Calculations on orthorhombic CeO₄Sr₂ (Pbam) with SevenNet-0 (machine-learned potential) yield a unit-cell volume (14 atoms) of 234.1 Å³ and a volume per atom of 16.72 Å³. With r2SCAN, we obtain for V6SnAs (Pm-3) a unit cell volume of 112.2 Å³, a number of atoms in the cell of 8 and a volume per atom of 14.03 Å³. With EAM (force field), we obtain for tetragonal Ag₈Au (I4/mmm) a unit-cell volume of 306.0 Å³ and a number of atoms in the cell of 18. With r2SCAN, we obtain for Bi2TlO4F (C2/m) a unit cell volume (Z = 2) of 234.7 Å³ and a volume per atom of 14.67 Å³. With r2SCAN, we obtain for CsCl-type AlGd (Pm3̄m) a volume of the conventional unit cell (Z = 1) of 48.00 Å³. Calculations on V6FeGa (Amm2) with r2SCAN yield a volume of the conventional unit cell (16 atoms) of 209.9 Å³ and a volume per atom of 13.12 Å³. Calculations on monoclinic Cd₅S₈Zn₃ (Pm) with PBEsol yield a volume of the unit cell of 361.1 Å³ and a number of formula units Z of 1. Calculations on Fe2Ga3 (P-3m1) with r2SCAN yield a volume of the conventional unit cell (5 atoms) of 73.55 Å³. Calculations on BaSbCl (Cc) with PBEsol yield a unit cell volume of 432.0 Å³ and a number of formula units Z of 4. With r2SCAN, we obtain for YLuS3 (Cmcm) a unit cell volume of 439.9 Å³ and a number of formula units Z of 4. Calculations on BiNiO3 (R-3c) with SevenNet-l3i5 (machine-learned potential) yield a unit-cell volume (hexagonal axes) of 341.0 Å³ and a number of formula units Z of 6. With PBE, we obtain for cubic CrNa₂O₄ (Fd3̄m) a volume of the conventional unit cell of 725.8 Å³ and a number of formula units Z of 8. Calculations on IrPtZnAl (P4mm) with r2SCAN yield a unit-cell volume of 55.16 Å³, a number of formula units Z of 1 and a volume per atom of 13.79 Å³. With revTPSS, we obtain for orthorhombic B₄Mn₂Mo (Immm) a volume of the unit cell (Z = 2) of 116.9 Å³ and a volume per atom of 8.350 Å³. Calculations on trigonal MnSb₂V (P3̄m1) with PBE yield a unit-cell volume (Z = 1) of 80.82 Å³ and a volume per atom of 20.20 Å³. With HSE06, we obtain for rhombohedral Au₂Zn₃ (R3̄m) a volume of the unit cell (hexagonal axes, 15 atoms) of 236.9 Å³. Calculations on tetragonal GePtSi₃V₃ (P4mm) with PBEsol yield a unit cell volume (8 atoms) of 105.9 Å³. Calculations on InAl5As4Bi2 (P3m1) with r2SCAN yield a unit cell volume of 318.5 Å³ and a number of formula units Z of 1. With HSE06, we obtain for rhombohedral C₂Ge₂SnTa₅ (R3m) a volume of the conventional unit cell (hexagonal axes, 30 atoms) of 534.8 Å³. With MACE-MPA-0 (machine-learned potential), we obtain for orthorhombic BaCuGa₂ (Cmcm) a unit-cell volume (Z = 4) of 374.7 Å³ and a volume per atom of 23.42 Å³. Calculations on tetragonal GaIr₂Zr (I4/mmm) with PBE yield a unit cell volume (8 atoms) of 128.8 Å³ and a volume per atom of 16.10 Å³. Calculations on HfTiN (Cmmm) with PBEsol yield a unit cell volume (12 atoms) of 162.5 Å³ and a volume per atom of 13.54 Å³. With r2SCAN+U, we obtain for monoclinic CuNiO₁₂V₄ (C2) a cell volume (Z = 2) of 470.9 Å³ and a volume per atom of 13.08 Å³. With SevenNet-l3i5 (machine-learned potential), we obtain for cubic NbW₂ (Fd3̄m) a conventional cell volume of 420.7 Å³ and a number of formula units Z of 8. Calculations on MoAl4 (I4/m) with PBEsol yield a cell volume (Z = 2) of 150.6 Å³ and a volume per atom of 15.06 Å³. With r2SCAN+rVV10, we obtain for triclinic C₁₀H₁₀N₆ (P1̄) a cell volume (52 atoms) of 491.4 Å³ and a volume per atom of 9.450 Å³. Calculations on monoclinic FO₃SeSm (P2₁/m) with r2SCAN yield a volume of the unit cell (12 atoms) of 214.6 Å³. With r2SCAN, we obtain for monoclinic Co₅La₄Ru (C2) a conventional cell volume of 408.6 Å³ and a number of atoms in the cell of 20. With SCAN, we obtain for tetragonal CaO₆Pb₂Ti (P4mm) a cell volume V of 139.8 Å³ and a number of formula units Z of 1. Calculations on Na3ScF6 (R3) with r2SCAN yield a cell volume V (hexagonal axes) of 402.0 Å³ and a number of atoms in the cell of 30. Calculations on monoclinic Mg₅OSn₂Sr (Cm) with MACE-MPA-0 (machine-learned potential) yield a volume of the conventional unit cell (18 atoms) of 400.0 Å³. With r2SCAN+rVV10, we obtain for monoclinic AmGeRbS₄ (P2₁) a conventional cell volume (Z = 2) of 372.8 Å³.